Calculated properties

We ran DFT (r2SCAN) on Sr2ZnGa3Al4 (No. 115) and found that its interband ε2 averaged over 800–2500 nm is 24.

We ran DFT (r2SCAN) on HfZrBi (No. 129) and found that its interband ε2 averaged over 800–2500 nm is 26.

We ran DFT (r2SCAN) on TiTaN (P3m1) and found that its interband ε2 averaged over 800–2500 nm is 37.

When Hf4Sn2CN (No. 164) is calculated with DFT (r2SCAN), the interband ε2 averaged over 800–2500 nm is 30.

We ran DFT (r2SCAN) on Hf4CAs2N (No. 164) and found that its interband ε2 averaged over 800–2500 nm is 21.

We ran DFT (r2SCAN) on molybdenum monoboride (MoB) (No. 141) and found that its interband ε2 averaged over 800–2500 nm is 54.

When YNiPd (No. 74) is calculated with DFT (r2SCAN), the interband ε2 averaged over 800–2500 nm is 46.

We ran r2SCAN+rVV10 on Ba3Au4Sb4 (No. 12) and found that its interband ε2 averaged over 800–2500 nm is 19.